First-principles data

formula; symmetry; theory; remark; result
LiCa₃Ni₈O₁₆; P1, triclinic; r2SCAN, harmonic; -; "lowest optical phonon frequency ω_opt(Γ) in r2SCAN (< 0 if imaginary) 94 cm-1; frequency of the top phonon branch at Γ at the r2SCAN level, ignoring LO-TO splitting 612 cm-1; r2SCAN minimum phonon frequency ω_min over cell-doubling modes (< 0 if imaginary) 51 cm-1; r2SCAN most negative phonon frequency (0 if no imaginary modes) 0 cm-1; highest lattice vibrational frequency from the r2SCAN meta-GGA 613 cm-1; r²SCAN mean phonon frequency 363 cm-1"
Ho₂Ti₃Si₄; P4₁2₁2, tetragonal; r²SCAN; -; "R(450 nm) 44 %; R(550 nm) 47 %; R(633 nm) 47 %; R(650 nm) 47 %"
Na₃Er(PO₄)₂; C2/m, monoclinic; r²SCAN; -; "NN P–O separation 1.51 Å; NN Er–O separation 2.22 Å; NN Na–O separation 2.27 Å"
C12H10CdN2O8; P2/c; r2SCAN+rVV10; -; bulk modulus B_0 25 GPa
Sr3PtZn3; C2/m; r²SCAN; -; calculated E_g (with SOC) 0.00 eV
Lu₁₀CuAu; I4/mmm, tetragonal; r²SCAN; -; lowest q = 0 optical phonon frequency ν_opt (minus sign if imaginary) 38.55 cm-1
LiEuP4O12; C2/c; r²SCAN; -; local magnetic moment on Eu 5.93 Bohr magnetons
Ca₂FeRhSn₄; Amm2, orthorhombic; r²SCAN; -; "shear modulus 33.1 GPa; elastic modulus 84.9 GPa; Poisson ratio (ν) 0.28; density ρ 6.59 g/cm^3; bulk modulus B 63.1 GPa; universal anisotropy index A^U 0.88"
Nb2Fe5AlB2; P4/mbm; r²SCAN; -; mean atomic volume 10.8 A^3/atom
ZrRuNiZn; Pmmm, orthorhombic; optPBE-vdW; -; lowest q = 0 optical phonon frequency ν_opt (minus sign if imaginary) 129.1 cm-1
PbGeF₆; R-3, rhombohedral; r²SCAN; -; "NN Ge–F separation 1.80 Å; NN Pb–F separation 2.49 Å"
ordered Sn₀.₂Ge₀.₈; R3m, rhombohedral; PBEsol; "metallic, and in good metals electrons carry most of the heat; the lattice part leaves out scattering by electrons, so may be too high"; "lowest q = 0 optical phonon frequency ν_opt (minus sign if imaginary) 36.13 cm-1; orientation-averaged phonon thermal conductivity at 300 K 19.25 W/(m K); 300 K lattice thermal conductivity (LTC) transverse to the c axis 21.34 W/(m K); c-axis component of the lattice thermal conductivity tensor at 300 K 15.08 W/(m K); average lattice thermal conductivity of the isotopically pure crystal at 300 K 20.82 W/(m K)"